Calculated properties

r²SCAN+rVV10 gives monoclinic Pd$_5$P$_8$S$_2$ (P2$_1$/c, No. 14) an average volume per atom of 17.3 Å³/atom. DFT (r2SCAN) gives tetragonal Hf$_3$ScAs$_4$ (I4/mmm, No. 139) a shortest Sc–As bond length of 2.69 Å and a shortest Hf–As bond length of 2.70 Å. HSE06+SOC gives orthorhombic SnBa$_2$ (Pnma, No. 62) a σ/τ (undoped, 300 K) of 0.00080 ×10¹⁸ per Ω m s, a σ/τ (undoped, 600 K) of 0.081 ×10¹⁸ per Ω m s and a σ/τ (undoped, 900 K) of 0.49 ×10¹⁸ per Ω m s. r²SCAN+rVV10 gives monoclinic InAg$_2$Te$_3$ (Cc, No. 9) a heat of formation of -0.18 eV/atom.